{"compound": "Al4CoNiRh2", "space_group": "P4/mmm, No. 123", "method": "GGA-PBEsol", "volume of the unit cell (Z = 1) [Å³]": 98.80}